r²SCAN run on Ca3Co4Ge4 [I-43m] finished: bulk modulus B = 82 GPa
r²SCAN run on Sc2Ti4Si3N3 [C2/c] finished: bare conduction-electron plasma energy E_p = 3.17 eV, minimum Drude plasma frequency over polarization directions = 2.15 eV, first (lowest) plasmon energy = 15.84 eV, plasmonic FOM (−Re ε/Im ε) at 633 nm = 0.03, α_s (opaque sample) = 42 %, VLT (10 nm film) = 27 %
HSE run on Bi(HSeO3)(SeO3) [Cc], Cl_O, Wyckoff position 4a (0.24, 0.23, 0.13) finished: (0/1+) CTL above the VBM = 2.42 eV, (0/1+) CTL below the CBM = 2.45 eV, (1−/0) CTL above the VBM = 2.59 eV, (1−/0) CTL below the CBM = 2.29 eV
r²SCAN run on Cd2MgS3 [P63mc] finished: frequency of the lowest Γ-point optical mode (negative values denote imaginary frequencies) = 28.00 cm-1
GGA-PBEsol run on K2CaMnV2O8 [P-3m1] finished: formation energy per atom = -2.35 eV per atom
GGA-PBEsol run on scheelite LuVO4, (110) in-plane biaxial strain of -0.5% finished: static dielectric constant ε_0 = 16.8
r²SCAN run on ScZrGa4 [Imm2] finished: n(Sc 3d) per atom summed over filled states = 1.9, centroid of the occupied Sc 3d PDOS (E_F = 0) = -1.66 eV, n(Zr 4d) per atom summed over filled states = 3.2, centroid of the occupied Zr 4d PDOS (E_F = 0) = -1.90 eV, n(Ga 4s) per atom summed over filled states = 1.0, centroid of the occupied Ga 4s PDOS (E_F = 0) = -7.19 eV
r2SCAN+rVV10 with HSE06 band edges run on P-4m2 AlInAs2(112) [zincblende (110)] on I-43d Bi4Si3O12(110) finished: VBM of AlInAs2 relative to Bi4Si3O12 = 2.24 eV
PET-MAD-S 1.6 (machine-learned potential) run on Cu2GeSSe2 [Imm2] finished: bulk modulus B = 69 GPa
r2SCAN shifted to the HSE06 gap run on YBiO3 [C2/m] finished: principal refractive index at 589 nm (axis inclined 5° to c) = 2.21, n_b(589 nm) = 2.25, refractive index n for 589 nm light polarised nearly normal to the b–c plane = 2.25
r²SCAN run on BaSrY2S5 [P21/m] finished: formation energy per atom = -2.46 eV per atom
TPSS run on Co2NiAg3 [P3m1] finished: calculated band gap = 0.00 eV
r²SCAN run on Rb2Pd(NO2)2Cl2 [Cmce] finished: N quadrupolar coupling constant C_Q (absolute value) = 3.80 MHz, highest pure quadrupole resonance frequency of nitrogen = 3.14 MHz, Cl-site V_zz = 16.8 ×10²¹ V/m², asymmetry parameter η of the Cl EFG tensor = 0.21, Cl quadrupolar coupling constant C_Q (absolute value) = 33.2 MHz, highest pure quadrupole resonance frequency of chlorine = 16.7 MHz
r2SCAN+rVV10 run on CdZnSe2 [Pmn21], at 300 K finished: phonon frequency at which cumulative κ_lat reaches 50% of the total = 31 cm-1, phonon frequency at which cumulative κ_lat reaches 90% of the total = 94 cm-1
r²SCAN run on V2Pd [P4/nmm] finished: mean atomic volume = 13.9 Å^3/atom
r²SCAN run on Y2MgIn [Fm-3m] finished: avg. Bader vol. (Y) = 20.4 Å3, avg. Bader vol. (Mg) = 21.6 Å3, avg. Bader vol. (In) = 44.0 Å3